Calculated properties

Within r2SCAN+U, MgNiO₂ in P4/mmm is found to have a highest magnetic moment on any atom of 1.65 μB, a Js of 0.00 T and a ferromagnetic stabilization energy relative to the lowest competing magnetic order of -129 meV per magnetic atom.
Mn₁₆CoNi₃Bi₈ in P422 was studied in r²SCAN, where its highest magnetic moment on any atom equals 3.79 μB, its Js equals 1.37 T, its absolute value of the spin polarization at EF equals 58 % and its ferromagnetic stabilization energy relative to the lowest competing magnetic order equals 65 meV per magnetic atom.
ScZr2VN4 in I4/mmm was studied in r²SCAN, where its highest magnetic moment on any atom equals 1.81 μB, its Js equals 0.00 T, its absolute value of the spin polarization at EF equals 0.00 % and its ferromagnetic stabilization energy relative to the lowest competing magnetic order equals -70 meV per magnetic atom.